Calculated properties

V₂RuGa (Immm) was studied in DFT-r2SCAN, where its plasma energy equals 3.60 eV, its RMS Fermi velocity equals 2.76 ×10⁵ m/s, its ρ·λ equals 11.6 ×10⁻¹⁶ Ω m², its smallest principal plasma frequency equals 2.19 eV, its maximum plasma frequency equals 4.13 eV and its ρ0λ along the best axis equals 8.42 ×10⁻¹⁶ Ω m².
Within r²SCAN+rVV10, Ba₂Pd₄BiSb₃ (P-4m2) is found to have a ρ × λ (worst axis) of 72.5 ×10⁻¹⁶ Ω m².
Th2ZrO6 (P-3m1) was studied in DFT-r2SCAN, where its E_f equals -3.96 eV/atom.
K₂BaRuO₄ (I-4m2) was studied in DFT-r2SCAN, where its number of electrons in occupied 2p states per O atom equals 5.0 and its occupied O 2p band center relative to the valence band maximum equals -2.77 eV.